DFT results

1. NbNi4 (space group I4/m): r2SCAN ω_p,mid/ω_p,max (principal values) 0.96, solar absorptance of a flat surface 39 %, light transmittance τ_v of a layer of thickness 10 nm under daylight illumination 14 %, localized surface plasmon resonance quality factor −ε_1/ε_2 at 633 nm 0.00, 633 nm reflectivity 59 %, ΔR between polarizations at 633 nm 1 points
2. H-phase Ti2CS: r2SCAN ω_p,mid/ω_p,max (principal values) 1, solar absorptance of a flat surface 47 %, light transmittance τ_v of a layer of thickness 10 nm under daylight illumination 36 %, localized surface plasmon resonance quality factor −ε_1/ε_2 at 633 nm 0.00, 633 nm reflectivity 51 %, ΔR between polarizations at 633 nm 5 points
3. tetragonal Pt2Si: r2SCAN ω_p,mid/ω_p,max (principal values) 0.66, solar absorptance of a flat surface 33 %, light transmittance τ_v of a layer of thickness 200 nm under daylight illumination 0.00 %, localized surface plasmon resonance quality factor −ε_1/ε_2 at 555 nm 0.36, 555 nm reflectivity 61 %, ΔR between polarizations at 555 nm 16 points
4. VMo2Re (space group Immm): r2SCAN ω_p,mid/ω_p,max (principal values) 0.98, solar absorptance of a flat surface 36 %, light transmittance τ_v of a layer of thickness 200 nm under daylight illumination 0.00 %, localized surface plasmon resonance quality factor −ε_1/ε_2 at 555 nm 0.00, 555 nm reflectivity 55 %, ΔR between polarizations at 555 nm 2 points